Calculated properties

r²SCAN run on alpha-quartz SiO2 [P3221], Al on Si's site next to interstitial Na (remark: the host may rearrange around Al_Si–Na_i(-2); some electrons of Al_Si–Na_i(-2) may be the host's own) finished: metastable transition level above valence band (-1/-2) = 5.77 eV
r2SCAN+rVV10 run on RbAuNpSe3 [Cmcm] finished: volume = 27.8 Å³ per atom
HSE run on SrBi2O4 [R-3m] finished: computed least direct gap = 3.63 eV, computed band gap with spin-orbit coupling = 3.08 eV, computed least direct gap with spin-orbit coupling = 3.62 eV
r²SCAN run on SrCdAsH [P63mc] finished: mean on site force constant (Sr) = 65 N/m, mean on site force constant (Cd) = 92 N/m, mean on site force constant (As) = 113 N/m, mean on site force constant (H) = 46 N/m
r²SCAN run on CsK3NiO4 [Cm] finished: largest spin moment on one atom = 0.966 μB, energy of mixing from Cs4NiO4 and K4NiO4 in the C2/m structure = 12.53 meV/atom
r²SCAN run on BaYMn2S5 [P4/mmm] finished: daylight through a 10 nm film = 72 %, width of hyperbolic range = 0.72 eV, mean interband ε2 from 800 to 2500 nm = 0.24
r²SCAN run on Ni2Pt2Zn3 [C2/m] finished: colour CIELAB (L*) = 82, colour CIELAB (a*) = 0.00, colour CIELAB (b*) = 5, colour CIELAB (C*) = 5
r2SCAN+rVV10 run on TaV3Se8 [R-3m] finished: magnetisation = 0.18 T, spin polarisation at Fermi level = 78 %
r²SCAN run on Pd7InSn2 [I4/mmm] finished: electrons per atom (filled shells, Pd 4d) = 9.4, band centre from the Fermi level (filled shells, Pd 4d) = -2.89 eV, electrons per atom (filled shells, In 5s) = 1.2, band centre from the Fermi level (filled shells, In 5s) = -6.06 eV, electrons per atom (filled shells, In 5p) = 1.9, band centre from the Fermi level (filled shells, In 5p) = -3.68 eV
r2SCAN+U+rVV10 shifted to the HSE06 gap run on FeBrCl [Cmc21] finished: refractive index at long wavelengths = 1.97, electronic permittivity = 3.87, refractive index at 589 nm = 2.02, birefringence at long wavelengths = 0.092, birefringence at 589 nm = 0.110, Abbe number = 23
r²SCAN run on cubic niobium(IV) carbide, (110) slab, terminated by half a layer of NbC, with NbC beneath finished: surface energy = 2.34 J/m² [experiment: NbC (Fm-3m): mean surface energy = 2.35 J/m²]
r2SCAN+rVV10 run on MnPtSb6 [C2/m] finished: nearest neighbours (Mn–Sb) = 2.65 Å, nearest neighbours (Pt–Sb) = 2.68 Å